Simulation summary

Calculations on spinel Ni2GeO4 with r²SCAN+U yield an energy of a vacancy of O in a face of 2.48 eV.